compound & space group & theory & Weiss constant θ [K] \\
\hline
Cr5(PO4)4 & P-1 & r2SCAN+U & -36 \\